Simulation summary

r²SCAN predicts that Ca₈GeHf₃O₁₆ [#11] has a magnetic moment of 0.00 μB per formula unit.
r²SCAN gives Ti2AuIn [P4/mmm] a magnetic moment of 0.00 μB per formula unit.
r2SCAN+U gives Fe₂MoO₆ [#9] a magnetic moment of 0.00 μB per formula unit.
r2SCAN+U+rVV10 gives TlFe2OCl5 [P4/mbm] a magnetic moment of 0.00 μB per formula unit.
r²SCAN predicts that CoFe₂Pd [#123] (remark: another spin order may be lower) has a magnetic moment of 8.32 μB per formula unit.
PBE gives InNi₆Si₆ [#191] a magnetic moment of 0.00 μB per formula unit.
PBE predicts that YBeSi [P63/mmc] has a magnetic moment of 0.00 μB per formula unit.
TM predicts that KO₆OsW [#149] (remark: another spin order may be lower) has a magnetic moment of 3.00 μB per formula unit.